Calculated properties

We ran r2SCAN meta-GGA on MoCr₄Pt [F4̄3m, no. 216] and found that its electronic density of states at the Fermi level N(EF) is 1.00 per eV per atom.

We ran r2SCAN meta-GGA on GdCuAl₂ [Cmmm, no. 65] and found that its electronic density of states at the Fermi level N(EF) is 0.44 per eV per atom.

We ran r2SCAN meta-GGA on Zr₃NiRhAuAl₃ [P6̄, no. 174] and found that its electronic density of states at the Fermi level N(EF) is 0.26 per eV per atom.

When Mg₄Ir₃Cu [I4/mmm, no. 139] is calculated with r2SCAN meta-GGA, the electronic density of states at the Fermi level N(EF) is 0.42 per eV per atom.

We ran r2SCAN meta-GGA on Ca₃Ag₂Al₉ [Immm, no. 71] and found that its electronic density of states at the Fermi level N(EF) is 0.20 per eV per atom.

We ran r2SCAN meta-GGA on HfTaSi2As2 [P4mm] and found that its electronic density of states at the Fermi level N(EF) is 0.23 per eV per atom.

When La₈CoRhPd₂ [P2/m, no. 10] is calculated with r2SCAN meta-GGA, the electronic density of states at the Fermi level N(EF) is 0.81 per eV per atom.

We ran r2SCAN meta-GGA on Sr₂Ir₃As₄ [Fmmm, no. 69] and found that its electronic density of states at the Fermi level N(EF) is 0.58 per eV per atom.